At the PBEsol level, ordered CdAs0.75P1.25 (P2, No. 3) shows an isotropic shear modulus μ (Hill approximation) of 24.84 GPa, a polycrystalline Young's modulus (Hill) of 63.92 GPa, a maximum zone-centre phonon frequency ω_max of the modelled cell of 434.6 cm⁻¹, a mixing energy relative to CdAs2 and CdP2 in the I4122 structure of 17.61 meV/atom, a Voigt-Reuss-Hill Poisson ratio ν_VRH of 0.287 and a speed of sound (longitudinal, polycrystalline) of 4.060 km s⁻¹.